Computed values

MnCoFe2Ni2 [P2/m], on the lattice of MnCoPt2Ni2
functional: DFT (PBEsol)
average nearest-neighbor distance: 2.550 Å
average nearest-neighbor distance at the 12-coordinate Fe site: 2.597 Å

Zn3S2Te [R3m], Zn-site Mg (next to 3 S and 1 Te), sublattice concentration 1/12
functional: hybrid DFT (HSE06)
calculated largest gap near E_F: 1.414 eV
calculated highest occupied to lowest unoccupied eigenvalue gap: 1.414 eV

Cs4InSbBr12 [P4/mmm], 121Sb Mössbauer spectrum
functional: r2SCAN+rVV10
Sb isomer shift relative to InSb: 2.31 mm/s
quadrupolar coupling constant at the Sb nucleus: 0.60 mm/s
electric field gradient V_zz at Sb: -1.36 ×10²¹ V/m²
EFG asymmetry parameter η at the Sb site: 0.00

NaNO3(10-14) [R-3c] with a NiSb(10-10) [P63/mmc] overlayer
functional: r2SCAN+rVV10
remark: this method failed a lab check: work of separation
ideal work of separation: 0.233 J/m^2

K2LiGaF6 [Fm-3m], H at an interstitial site, at the chemical potential limit most favorable to the defect
functional: r2SCAN with HSE06 band edges
formation energy with the Fermi level at midgap: 1.48 eV

Na2ZnMnCl6 [R3]
functional: PET-OMat-S (machine-learned potential)
B_0: 33 GPa

Rb2PbUSe4 [P2/m]
functional: r2SCAN+rVV10 shifted to the HSE06 gap
calculated blueshift of the absorption onset from the bandgap: 0.38 eV
E_onset (direct absorption, α = 10/μm): 2.87 eV
direct optical absorption coefficient α at λ = 589 nm: 0.00 per μm
theoretical maximum power conversion efficiency of a 0.5 μm thick solar cell from direct absorption: 10.6 %

WIrP [Pnma]
functional: DFT (r2SCAN)
C44: 128 GPa
C55: 123 GPa
C66: 184 GPa

In3NpBr6 [P21/c]
functional: r2SCAN+U
5s-projected electron count per In site in the occupied bands: 1.9
normalized first moment of the occupied In 5s projected density of states about the VBM: -2.68 eV
5p-projected electron count per In site in the occupied bands: 0.8
6d-projected electron count per Np site in the occupied bands: 1.7
5f-projected electron count per Np site in the occupied bands: 4.2
normalized first moment of the occupied Np 5f projected density of states about the VBM: -0.48 eV

ordered Mg0.5Cd0.5Se [Pmn21]
functional: r2SCAN+rVV10 shifted to the HSE06 gap
calculated blueshift of the absorption onset from the bandgap: 0.24 eV
E_onset (direct absorption, α = 10/μm): 3.23 eV
direct optical absorption coefficient α at λ = 589 nm: 0.57 per μm
theoretical maximum power conversion efficiency of a 0.5 μm thick solar cell from direct absorption: 18.0 %

NiAuSn6 [R-3]
functional: rSCAN
remark: doubtful: it includes the strain energy of another functional's geometry
formation energy from the elements: 0.0 eV/atom

HoCuS2 [Pnma], (001) slab, top layer Cu, then a half-occupied layer of S and 2 Ho, from the bulk band edges
functional: DFT (r2SCAN)
remark: 4f levels left out
surface EA: 3.6 eV

Cd2SeS [P3m1], Cd vacancy, site 1b at 1/3 2/3 0.48
functional: r2SCAN+rVV10 with HSE06 band edges
remark: further charges may be stable
unpaired electron number in the q = +2 state: 0.00
unpaired electron number in the q = -1 state: 1
unpaired electron number in the q = -2 state: 0.00

RhPtCu2 [C2/m]
functional: DFT (r2SCAN)
Fermi-level DOS including spin-orbit effects: 0.90 per eV per atom
cohesive energy including spin-orbit coupling: 4.62 eV/atom

Li5NiSi2O8 [C2]
functional: hybrid DFT (HSE06)
calculated band-gap energy: 2.6 eV

TbNi4Cd [F-43m]
functional: DFT (r2SCAN)
mean Bader charge on terbium atoms: 1.47 e
mean Bader charge on nickel atoms: -0.39 e
mean Bader charge on cadmium atoms: 0.09 e